When KPbBi in Imm2 is calculated with r²SCAN+rVV10, the shortest Pb–Bi distance is 3.19 angstrom, the shortest K–Bi distance is 3.90 angstrom and the shortest K–Pb distance is 3.90 angstrom.